First-principles data

compound & symmetry & theory & result \\
\hline
tetragonal Cs2BaBr4 & P-4, no. 81 & r²SCAN+rVV10 & volume of the conventional unit cell (Z = 4) 1080 Å³ \\
rhombohedral ScGaO3 & R32, no. 155 & DFT (PBEsol) & volume of the conventional unit cell (hexagonal axes, 30 atoms) 320.4 Å³ \\
orthorhombic Ta2NbIr & Ama2, no. 40 & r2SCAN meta-GGA & volume of the conventional unit cell (Z = 4) 272.2 Å³ \\
triclinic SiAs2Se7 & P1, no. 1 & r²SCAN+rVV10 & volume of the conventional unit cell 2282 Å³; number of formula units Z 8; volume per atom 28.52 Å³ \\
Sr7AgPd24O32 & Im-3 & r2SCAN meta-GGA & volume of the conventional unit cell (Z = 2) 1586 Å³ \\
zinc blende SiGe & - & SCAN & volume of the conventional unit cell 170.3 Å³; number of atoms in the cell 8 \\
monoclinic CaAl2C2 & P2/m, no. 10 & DFT (PBEsol) & volume of the conventional unit cell 72.48 Å³; number of atoms in the cell 5 \\
orthorhombic Hf3SiO & Cmcm, no. 63 & HSE06 hybrid DFT & volume of the conventional unit cell 317.6 Å³; number of atoms in the cell 20 \\